DFT results

Po3Se2S4 in P1
functional: LDA
remark: doubtful: it relaxed to a cell whose proportions differ from the given one's by over 8%
volume of the unit cell (Z = 1): 226.9 Å³

La4As2O3S6 in Iba2
functional: r²SCAN
volume of the unit cell (Z = 4): 1372 Å³